Computed values

PdPtRhZr [Pmmm] was studied in GGA-PBEsol, where its volume of the unit cell equals 61.79 Å³ and its number of formula units Z equals 1.

Ga3As2Sb [I-4m2] was studied in PET-OMAD-S (machine-learned potential), where its unit cell volume equals 294.8 Å³, its number of formula units Z equals 2 and its volume per atom equals 24.56 Å³.

body-centered cubic molybdenum was studied in vdW-DF-cx, where its unit-cell volume (2 atoms) equals 30.82 Å³.

Ga5Fe11Mn4 [P4/mmm] was studied in r²SCAN, where its cell volume V (20 atoms) equals 249.8 Å³.

CdCaPH [P6_3mc] was studied in r²SCAN, where its cell volume V (Z = 2) equals 152.1 Å³.

Within HSE, CaBaLi2Sb2 [P-3m1] is found to have a unit cell volume (6 atoms) of 167.1 Å³ and a volume per atom of 27.86 Å³.

HgCu2SiS4 [I-42m] was studied in HSEsol, where its volume of the conventional unit cell equals 301.4 Å³ and its number of atoms in the cell equals 16.

Ga3As2P [P3m1] was studied in DFT-LDA, where its conventional cell volume (6 atoms) equals 127.2 Å³.

Within GGA-PBEsol, Al2NAs [P3m1] is found to have a unit cell volume of 63.68 Å³, a number of atoms in the cell of 4 and a volume per atom of 15.92 Å³.

La2BaO2 [I4/mmm] was studied in GGA-PBEsol, where its conventional cell volume equals 329.1 Å³ and its number of atoms in the cell equals 10.

gallium phosphate (GaPO4) [I-4] was studied in SevenNet-l3i5+D3(BJ) (machine-learned potential), where its volume of the unit cell (12 atoms) equals 176.6 Å³ and its volume per atom equals 14.72 Å³.

Within B3LYP, L12-ordered IrMn3 is found to have a cell volume (4 atoms) of 60.96 Å³.

LiTaO3 [P6322] was studied in r²SCAN, where its unit cell volume equals 98.01 Å³ and its number of atoms in the cell equals 10.

ordered Si0.625Ge0.375 [P-43m] was studied in GGA-PBE, where its unit cell volume equals 172.4 Å³, its number of atoms in the cell equals 8 and its volume per atom equals 21.55 Å³.

Within r²SCAN, In6S7 [P21/m] is found to have a cell volume of 609.2 Å³, a number of atoms in the cell of 26 and a volume per atom of 23.43 Å³.

ScAgTe2 [R-3m] was studied in r2SCAN+rVV10, where its cell volume (hexagonal axes) equals 317.9 Å³ and its number of formula units Z equals 3.

Within r²SCAN, Pb2CdMgP4 [I-4] is found to have a volume of the unit cell (16 atoms) of 428.2 Å³.

NbRb3O4 [I-42m] was studied in BEEF-vdW, where its unit cell volume (Z = 2) equals 409.3 Å³.

Within r²SCAN, In7Au2Ba3 [R-3m] is found to have a volume of the conventional unit cell (hexagonal axes, 36 atoms) of 1023 Å³ and a volume per atom of 28.41 Å³.

Within PET-MAD-S 1.6+D3(BJ) (machine-learned potential), CsClF6 [R-3m] is found to have a conventional cell volume (hexagonal axes) of 410.0 Å³, a number of atoms in the cell of 24 and a volume per atom of 17.09 Å³.

Al3B3N5P [P3m1] was studied in r2SCAN+rVV10, where its volume of the conventional unit cell equals 113.5 Å³, its number of atoms in the cell equals 12 and its volume per atom equals 9.461 Å³.

Within MACE-MPA-0 (machine-learned potential), W8Ta2Ti [C2/m] is found to have a unit cell volume of 361.6 Å³ and a number of formula units Z of 2.

Within r²SCAN, NiZr5Sb3 [P6_3/mcm] is found to have a cell volume (18 atoms) of 371.7 Å³.

Within vdW-DF-cx, ordered Hf0.25Ti0.75Zn [I4/mmm] is found to have a cell volume of 247.2 Å³ and a number of atoms in the cell of 16.